DFT results

formula & space group & case & theory & remark & surface energy per unit area [J m⁻²] \\
\hline
hexagonal Cu1 Sn3 Zr5 & P6$_3$/mcm & (10$\bar{1}$1)-oriented surface, terminated by a half layer of Zr$_2$Cu, with Sn, Zr, ZrSn, Zr, Sn, Zr$_2$Cu and Sn beneath & r2SCAN & - & 1.72 \\
Y3Ga5 & Pnma & (100) surface, ending in Ga over Y & r2SCAN & - & 1.23 \\
orthorhombic Cd1 Cs2 Pb1 & Cmcm & (3 1 1)-oriented surface & r2SCAN+rVV10 & perhaps lowered by a distortion & 0.38 \\
triclinic Li1 Mo1 O2 & P$\bar{1}$ & (0 0 1)-oriented surface & r2SCAN & may be polar & 2.04 \\
trigonal F6 K2 Pb1 & P$\bar{3}$m1 & (01$\bar{1}$1)-oriented surface & r2SCAN & - & 0.19 \\
monoclinic Cd1 Mg2 Se3 & Cc & (1 0 1)-oriented surface & r2SCAN & - & 0.48 \\
tetragonal Ir5 Pd1 Ta2 & P4/mmm & (1 1 1)-oriented surface & r2SCAN & - & 3.01 \\
orthorhombic Ca1 O3 Pb1 Sn1 & Pnma & (1 0 1)-oriented surface & r2SCAN & perhaps lowered by a distortion & 0.48 \\
monoclinic S2 Sc3 Se2 & C2/m & (3 1 $\bar{1}$)-oriented surface & r2SCAN & - & 0.51 \\
TbFeAl & Amm2 & (111) surface & r2SCAN & - & 1.49 \\
orthorhombic Cr1 Gd1 Ni1 Si4 Sm1 & Pmmn & (1 0 1)-oriented surface & r2SCAN & - & 1.61 \\
ErH3 & P-3c1 & (10-11) surface, ending in 2 H over H and Er & r2SCAN & - & 1.17 \\
tetragonal Cd7 Mg8 P32 Pb1 Sn16 & P$\bar{4}$ & (1 0 0)-oriented surface & r2SCAN & - & 0.80 \\
CrNbO4 & P2/c & (110) surface & r2SCAN+U & - & 1.49 \\
G-Pr$_2$Si$_2$O$_7$ & - & (1 0 $\bar{3}$)-oriented surface & r2SCAN & perhaps lowered by a distortion & 1.07 \\
tetragonal Cr1 Rh2 & I4/mmm & (1 0 1)-oriented surface, film thickness 12.9 Å & r2SCAN+rVV10 & doubtful: it includes the strain energy of another functional's geometry & 2.95 \\